Within DFT-r2SCAN, ThRu4Sb12 in Im-3 is found to have a total spin moment of 0.00 μB/formula unit.

Within DFT-r2SCAN, Y5Ir4Ge10 in P4/mbm is found to have a total magnetic moment of 0.00 μB per formula unit.

Within DFT-r2SCAN, Ag3HgRbS2 in P-3m1 is found to have a magnetic moment of 0.00 μB/formula unit.

Within r²SCAN+rVV10, CSTa in P-3m1 is found to have a total magnetization per formula unit of 0.00 μ_B.

MnNi4V5 in P4/mmm was studied in DFT-r2SCAN (remark: doubtful; another spin order may be lower), where its total spin moment per formula unit equals 2.40 μB.

Co2FeMnNi8 in Fmm2 was studied in DFT-HSE06 (remark: doubtful: the cell isn't fully relaxed; another spin order may be lower), where its magnetic moment equals 18.53 μB/formula unit.

Al2CdO4 in I-4 was studied in DFT-r2SCAN, where its net magnetic moment equals 0.00 μB per formula unit.

Hf2La2N5Ta2 in P-3m1 was studied in DFT-r2SCAN, where its magnetic moment equals 0.00 μB/formula unit.

Within DFT (LDA), Au3Co3Sn2 in R-3m (remark: another spin order may be lower) is found to have a net magnetic moment of 3.09 μB per formula unit.

FeNi3 in Fm-3m was studied in DFT-PBEsol (remark: another spin order may be lower), where its total magnetic moment equals 4.47 μB per formula unit.

Cs3Lu2Ge3TaTeO16 in Cm was studied in r²SCANh, where its magnetic moment equals 0.00 μB/formula unit.

Within AM05, TlCoF6 in R-3 (remark: another spin order may be lower) is found to have a magnetic moment of 4.0 μB/formula unit.

O5V2 in C2 was studied in r²SCAN+rVV10, where its total magnetization per formula unit equals 0.00 μ_B.

Within DFT-r2SCAN, F3Y in Pm-3m is found to have a total magnetic moment of 0.00 μB per formula unit.

Within DFT-r2SCAN, NTiZr2 in R-3m is found to have a magnetic moment of 0.00 μB/formula unit.

Ag8Cd4FeS4Se12Sn3 in Cm was studied in r²SCAN+rVV10, where its total spin moment equals 4.03 μB per formula unit.